Calculated properties

| crystal | space group | theory | remark | result |
|---|---|---|---|---|
| orthorhombic Ti3NbGaGe7 | Imm2 | r2SCAN | - | cell volume 386.9 Å³; number of formula units Z 2; volume per atom 16.12 Å³ |
| RbLiMoO4 | P63 | r2SCAN | - | cell volume 251.3 Å³; number of formula units Z 2 |
| orthorhombic ZrRhPtAu | Pmmm | r2SCAN | - | cell volume 65.52 Å³; number of formula units Z 1 |
| triclinic K2Sn4SeS7 | P1 | PBEsol | - | cell volume 404.8 Å³; number of atoms in the cell 14 |
| monoclinic AlInGa2O6 | Cm | SCAN+rVV10 | - | cell volume 217.0 Å³; number of atoms in the cell 20 |
| cubic MoIn4 | Im-3m | MACE-MPA-0 (machine-learned potential) | - | cell volume (10 atoms) 256.2 Å³ |
| monoclinic Cu4Mg2SiGeSe7S | Pm | r2SCAN | - | cell volume (16 atoms) 348.6 Å³ |
| CaAlIn | I4/mmm | PBEsol | - | cell volume 294.8 Å³; number of atoms in the cell 12 |
| rhombohedral BaTaN2 | R-3m | PBE | - | cell volume (hexagonal axes) 174.7 Å³; number of formula units Z 3; volume per atom 14.56 Å³ |
| L21 MnIr2Ga | - | rev-vdW-DF2 | - | cell volume 221.4 Å³; number of atoms in the cell 16 |
| wurtzite AlN | P6_3mc | PET-OMat-S (machine-learned potential) | - | cell volume (4 atoms) 42.53 Å³; volume per atom 10.63 Å³ |
| PbFe4As10O22 | P-1 | rVV10 | not the ground state | cell volume (Z = 2) 1121 Å³ |
| tetragonal InPS4 | I-4 | PBE | - | cell volume (Z = 2) 312.8 Å³ |
| cubic V2O5 | I2_13 | r2SCAN | - | cell volume (28 atoms) 551.0 Å³ |
| rock-salt LaAs | Fm-3m | PBE | - | cell volume 237.7 Å³; number of atoms in the cell 8 |
| triclinic C4H6Cl10Sn4 | P-1 | HSE06+D3 | - | cell volume 539.9 Å³; number of atoms in the cell 24; volume per atom 22.50 Å³ |
| AgC2Sb | P-1 | r2SCAN+rVV10 | - | cell volume 1218 Å³; number of atoms in the cell 72 |
| rhombohedral AuSn | R-3m | r2SCAN | - | cell volume (hexagonal axes, Z = 3) 137.7 Å³ |
| orthorhombic ZnMoTeO6 | P2_12_12 | r2SCAN+D4 | - | cell volume (18 atoms) 233.5 Å³ |
| rhombohedral In5P2As2Sb | R3m | LDA | - | cell volume (hexagonal axes) 827.3 Å³; number of atoms in the cell 30; volume per atom 27.58 Å³ |
| DyCrO4 | I41/amd | HSE06 | - | cell volume (Z = 4) 314.2 Å³ |
| cubic perovskite SrTiO3 | - | revPBE | - | cell volume 62.42 Å³; number of formula units Z 1 |
| rhombohedral Sc4Cu2ZnAl | R-3m | r2SCAN | - | cell volume (hexagonal axes, Z = 3) 433.2 Å³ |
| Ti3TaRu4 | Pmmm | r2SCAN | - | cell volume (Z = 1) 118.0 Å³; volume per atom 14.75 Å³ |
| trigonal Ga3AlN2P2 | P3m1 | PBE | - | cell volume 128.8 Å³; number of atoms in the cell 8; volume per atom 16.11 Å³ |
| tetragonal Hg3WN4 | I-42m | PBEsol | - | cell volume 252.4 Å³; number of atoms in the cell 16 |
| cubic Na | Im-3m | PBE | - | cell volume 74.21 Å³; number of atoms in the cell 2 |
| orthorhombic TaNbAsSb | Pmm2 | vdW-DF3-opt1 | - | cell volume 153.4 Å³; number of formula units Z 2 |
| tetragonal SmAgAs2 | P4/nmm | r2SCAN | - | cell volume 169.2 Å³; number of atoms in the cell 8; volume per atom 21.15 Å³ |
| TlGaSSe | P-6m2 | LDA | - | cell volume (Z = 2) 199.1 Å³ |
| 3R-MoSe2 | R3m | rVV10 | - | cell volume (hexagonal axes, Z = 3) 191.6 Å³ |
| orthorhombic Cd5Se3Te2 | Imm2 | bond-order (force field) | - | cell volume 599.2 Å³; number of atoms in the cell 20 |